First-principles data

CaMnAsBi (I4/mmm) by DFT (PBE) -> volume of the conventional unit cell (16 atoms) 392.0 Å³
Sn4Se3S (Pm-3m) by optB88-vdW -> volume of the conventional unit cell 224.0 Å³, number of atoms in the cell 8